| crystal | symmetry | method | result |
|---|---|---|---|
| Pt5PdRh4 | P4/mmm | DFT-r2SCAN | zz component of the Pd electric-field-gradient tensor in its principal axis system 0.45 ×10²¹ V/m²; asymmetry parameter η of the Pd EFG tensor 0.00; absolute value of eQV_zz/h at the palladium nucleus 7.19 MHz; highest Pd NQR frequency 2.16 MHz |
| ZrFeZn | Imma | DFT-r2SCAN | zz component of the Zn electric-field-gradient tensor in its principal axis system -3.06 ×10²¹ V/m²; asymmetry parameter η of the Zn EFG tensor 0.85; absolute value of eQV_zz/h at the zinc nucleus 9.01 MHz; highest Zn NQR frequency 2.44 MHz |
| MoGdO5 | P21/c | DFT-r2SCAN | zz component of the Gd electric-field-gradient tensor in its principal axis system -14.5 ×10²¹ V/m²; asymmetry parameter η of the Gd EFG tensor 0.93; absolute value of eQV_zz/h at the gadolinium nucleus 446 MHz; highest Gd NQR frequency 253 MHz; zz component of the Mo electric-field-gradient tensor in its principal axis system -7.22 ×10²¹ V/m²; asymmetry parameter η of the Mo EFG tensor 0.67 |
| LaSrO2I | Cmcm | r²SCAN+rVV10 | zz component of the I electric-field-gradient tensor in its principal axis system -4.35 ×10²¹ V/m²; asymmetry parameter η of the I EFG tensor 0.07; absolute value of eQV_zz/h at the iodine nucleus 72.4 MHz; highest I NQR frequency 21.7 MHz |
| Sc2SrF8 | C2/m | DFT-r2SCAN | zz component of the Sr electric-field-gradient tensor in its principal axis system 2.43 ×10²¹ V/m²; asymmetry parameter η of the Sr EFG tensor 0.54; absolute value of eQV_zz/h at the strontium nucleus 17.9 MHz; highest Sr NQR frequency 2.92 MHz; zz component of the Sc electric-field-gradient tensor in its principal axis system 1.72 ×10²¹ V/m²; asymmetry parameter η of the Sc EFG tensor 0.05 |
| Al2Sr3P4 | Pnnm | r²SCAN+rVV10 | zz component of the Al electric-field-gradient tensor in its principal axis system -1.03 ×10²¹ V/m²; asymmetry parameter η of the Al EFG tensor 0.59; absolute value of eQV_zz/h at the aluminum nucleus 3.65 MHz; highest Al NQR frequency 1.03 MHz |
| TaO2 | P21/c | DFT-r2SCAN | zz component of the Ta electric-field-gradient tensor in its principal axis system -8.62 ×10²¹ V/m²; asymmetry parameter η of the Ta EFG tensor 0.68; absolute value of eQV_zz/h at the tantalum nucleus 661 MHz; highest Ta NQR frequency 135 MHz |
| Nb3P | I-4 | DFT-r2SCAN | zz component of the P electric-field-gradient tensor in its principal axis system 2.27 ×10²¹ V/m²; asymmetry parameter η of the P EFG tensor 0.37 |
| Y4P2Se | R-3m | r²SCAN+rVV10 | zz component of the P electric-field-gradient tensor in its principal axis system 0.66 ×10²¹ V/m²; asymmetry parameter η of the P EFG tensor 0.00; zz component of the Se electric-field-gradient tensor in its principal axis system 0.60 ×10²¹ V/m²; asymmetry parameter η of the Se EFG tensor 0.00 |
| Pd4Zr3Sc | I4/mmm | DFT-r2SCAN | zz component of the Sc electric-field-gradient tensor in its principal axis system 0.46 ×10²¹ V/m²; asymmetry parameter η of the Sc EFG tensor 0.00; absolute value of eQV_zz/h at the scandium nucleus 2.44 MHz; highest Sc NQR frequency 0.523 MHz; zz component of the Pd electric-field-gradient tensor in its principal axis system -1.36 ×10²¹ V/m²; asymmetry parameter η of the Pd EFG tensor 0.52 |
| Nb5V2Mo4 | C2/m | DFT-r2SCAN | zz component of the V electric-field-gradient tensor in its principal axis system -0.12 ×10²¹ V/m²; asymmetry parameter η of the V EFG tensor 0.30; absolute value of eQV_zz/h at the vanadium nucleus 0.150 MHz; highest V NQR frequency 0.032 MHz |
| Rh4Ni5V4 | I4/m | DFT-r2SCAN | zz component of the V electric-field-gradient tensor in its principal axis system -2.00 ×10²¹ V/m²; asymmetry parameter η of the V EFG tensor 0.76; absolute value of eQV_zz/h at the vanadium nucleus 2.52 MHz; highest V NQR frequency 0.506 MHz; zz component of the Rh electric-field-gradient tensor in its principal axis system -3.05 ×10²¹ V/m²; asymmetry parameter η of the Rh EFG tensor 0.86 |
| C11H15Cl2NO6 | P-1 | r²SCAN+rVV10 | zz component of the N electric-field-gradient tensor in its principal axis system -2.27 ×10²¹ V/m²; asymmetry parameter η of the N EFG tensor 0.85; absolute value of eQV_zz/h at the nitrogen nucleus 1.12 MHz; highest N NQR frequency 1.08 MHz |
| Cr3Hf2Si | P63/mmc | DFT-r2SCAN | zz component of the Hf electric-field-gradient tensor in its principal axis system -8.63 ×10²¹ V/m²; asymmetry parameter η of the Hf EFG tensor 0.32; absolute value of eQV_zz/h at the hafnium nucleus 703 MHz; highest Hf NQR frequency 149 MHz; zz component of the Cr electric-field-gradient tensor in its principal axis system 4.68 ×10²¹ V/m²; asymmetry parameter η of the Cr EFG tensor 0.69 |
| Ga9Ru2Ca3 | Immm | DFT-r2SCAN | zz component of the Ru electric-field-gradient tensor in its principal axis system -3.91 ×10²¹ V/m²; asymmetry parameter η of the Ru EFG tensor 0.99; absolute value of eQV_zz/h at the ruthenium nucleus 43.5 MHz; highest Ru NQR frequency 11.5 MHz |
| Ag2TeSe2 | C2/m | r²SCAN+rVV10 | zz component of the Ag electric-field-gradient tensor in its principal axis system -6.40 ×10²¹ V/m²; asymmetry parameter η of the Ag EFG tensor 0.47; zz component of the Te electric-field-gradient tensor in its principal axis system -109 ×10²¹ V/m²; asymmetry parameter η of the Te EFG tensor 0.04; zz component of the Se electric-field-gradient tensor in its principal axis system -17.6 ×10²¹ V/m²; asymmetry parameter η of the Se EFG tensor 0.39 |
| Ag2PdIrBa6 | R3 | DFT-r2SCAN | zz component of the Pd electric-field-gradient tensor in its principal axis system -0.43 ×10²¹ V/m²; asymmetry parameter η of the Pd EFG tensor 0.00; absolute value of eQV_zz/h at the palladium nucleus 6.80 MHz; highest Pd NQR frequency 2.04 MHz |
| Cs3Nb2Br9 | P63/mmc | r²SCAN+rVV10 | zz component of the Nb electric-field-gradient tensor in its principal axis system -9.84 ×10²¹ V/m²; asymmetry parameter η of the Nb EFG tensor 0.01; absolute value of eQV_zz/h at the niobium nucleus 76.1 MHz; highest Nb NQR frequency 12.7 MHz |
| LaCaGe2 | Amm2 | DFT-r2SCAN | zz component of the Ca electric-field-gradient tensor in its principal axis system 0.52 ×10²¹ V/m²; asymmetry parameter η of the Ca EFG tensor 0.07; absolute value of eQV_zz/h at the calcium nucleus 0.509 MHz; highest Ca NQR frequency 0.109 MHz; zz component of the La electric-field-gradient tensor in its principal axis system -4.96 ×10²¹ V/m²; asymmetry parameter η of the La EFG tensor 0.35 |
| YPtF7 | P21/c | DFT-r2SCAN | zz component of the Y electric-field-gradient tensor in its principal axis system -5.25 ×10²¹ V/m²; asymmetry parameter η of the Y EFG tensor 0.21 |
| CsAc2AgS4 | Cmcm | r²SCAN+rVV10 | zz component of the Cs electric-field-gradient tensor in its principal axis system -2.42 ×10²¹ V/m²; asymmetry parameter η of the Cs EFG tensor 0.16; absolute value of eQV_zz/h at the cesium nucleus 0.201 MHz; highest Cs NQR frequency 0.043 MHz; zz component of the Ag electric-field-gradient tensor in its principal axis system -3.27 ×10²¹ V/m²; asymmetry parameter η of the Ag EFG tensor 0.06 |
| NiBa2TeO6 | Fm-3m | r²SCAN+U | zz component of the Ba electric-field-gradient tensor in its principal axis system -0.022 ×10²¹ V/m²; asymmetry parameter η of the Ba EFG tensor 0.00; absolute value of eQV_zz/h at the barium nucleus 0.128 MHz; highest Ba NQR frequency 0.064 MHz; zz component of the Ni electric-field-gradient tensor in its principal axis system -0.12 ×10²¹ V/m²; asymmetry parameter η of the Ni EFG tensor 0.00 |
| Ga4Zn3AuY2 | P-4m2 | DFT-r2SCAN | zz component of the Y electric-field-gradient tensor in its principal axis system 3.43 ×10²¹ V/m²; asymmetry parameter η of the Y EFG tensor 0.14 |
| Fe5SrAs3 | Cmcm | DFT-r2SCAN | zz component of the Sr electric-field-gradient tensor in its principal axis system -2.06 ×10²¹ V/m²; asymmetry parameter η of the Sr EFG tensor 0.36; absolute value of eQV_zz/h at the strontium nucleus 15.2 MHz; highest Sr NQR frequency 2.50 MHz |